{"compound": "NdTl₃", "space_group": "Pm3̄m", "method": "r2SCAN", "phonon energy ħω below which 50% of the resistivity ρ(77 K) arises [meV]": 7.0}
{"compound": "PrZn₃", "space_group": "Pnma", "method": "r2SCAN", "phonon energy ħω below which 50% of the resistivity ρ(77 K) arises [meV]": 8.8}